compound & space group & functional & result \\
\hline
Al$_2$La$_2$O$_9$SrTi & P6$_3$/mmc, #194 & DFT (r2SCAN) & cell volume 342.9 Å³; number of formula units Z 2 \\
CdHfN$_2$ & R$\bar{3}$m, #166 & revTPSS & volume of the conventional unit cell (hexagonal axes) 151.9 Å³; number of formula units Z 3; volume per atom 12.66 Å³ \\
SeTe$_2$Zn$_3$ & Immm, #71 & r2SCAN+SOC & volume of the unit cell (Z = 2) 264.2 Å³; volume per atom 22.01 Å³ \\
AlGa$_3$In$_4$Sb$_8$ & P$\bar{4}$m2, #115 & DFT (r2SCAN) & unit cell volume (16 atoms) 511.9 Å³ \\
Cs$_2$MnNp$_2$S$_6$ & C2/m, #12 & r2SCAN+rVV10 & unit-cell volume 657.6 Å³; number of atoms in the cell 22 \\
EuMn6Fe6B6 & R-3m & PBE+U & conventional cell volume (hexagonal axes) 615.0 Å³; number of formula units Z 3 \\
LaPdPt$_4$ & F$\bar{4}$3m, #216 & revTPSS & cell volume V 427.1 Å³; number of atoms in the cell 24; volume per atom 17.80 Å³ \\
CaIn2P2 & R-3m & DFT (r2SCAN) & conventional cell volume (hexagonal axes) 372.4 Å³; number of atoms in the cell 15; volume per atom 24.83 Å³ \\
Heusler Ru$_2$SnZr & - & DFT (r2SCAN) & volume of the unit cell 267.0 Å³; number of atoms in the cell 16; volume per atom 16.69 Å³ \\
WP2 & C2/m & DFT (PBE) & cell volume 178.2 Å³; number of atoms in the cell 12; volume per atom 14.85 Å³ \\
AsGaSc$_2$Ta$_2$ & F222, #22 & PET-MAD-S 1.6 (machine-learned potential) & volume of the unit cell 428.7 Å³; number of atoms in the cell 24 \\
SSc$_2$Te & R$\bar{3}$m, #166 & r2SCAN+rVV10 & unit cell volume (hexagonal axes) 252.6 Å³; number of formula units Z 3 \\
Te & C2/m, #12 & MS2 & conventional cell volume 185.1 Å³; number of atoms in the cell 6 \\
AuC$_2$Rb & P4$_2$/mmc, #131 & WC & conventional cell volume (8 atoms) 211.0 Å³ \\
HfLu$_2$MgO$_6$ & R3, #146 & DFT (r2SCAN) & unit-cell volume (hexagonal axes, Z = 3) 373.5 Å³ \\
As$_2$Hf$_3$P$_2$Ti & P3m1, #156 & DFT (r2SCAN) & unit cell volume (8 atoms) 145.0 Å³ \\
B$_2$NSb & R3m, #160 & DFT (PBEsol) & unit cell volume (hexagonal axes) 284.4 Å³; number of atoms in the cell 24 \\
Hf3CN2 & C2/m & PET-MAD-S 1.6 (machine-learned potential) & unit cell volume 286.5 Å³; number of formula units Z 4 \\
Ag$_6$AlY$_2$ & P$\bar{3}$m1, #164 & DFT (r2SCAN) & conventional cell volume 181.5 Å³; number of atoms in the cell 9 \\
Cd$_2$GeP$_4$Si & I$\bar{4}$, #82 & OFR2 & cell volume 346.6 Å³; number of atoms in the cell 16; volume per atom 21.66 Å³ \\
TlInP2Se6 & P-1 & DFT (PBEsol) & cell volume 524.6 Å³; number of atoms in the cell 20 \\
N$_8$SiTi$_5$ & F$\bar{4}$3m, #216 & SevenNet-0+D3(BJ) (machine-learned potential) & volume of the unit cell 575.8 Å³; number of atoms in the cell 56 \\
Ra2SiO4 & Pnma & DFT (r2SCAN) & cell volume (Z = 4) 480.8 Å³ \\
AlBiO$_6$Sc$_2$ & R3, #146 & DFT (PBE) & unit cell volume (hexagonal axes) 367.1 Å³; number of formula units Z 3 \\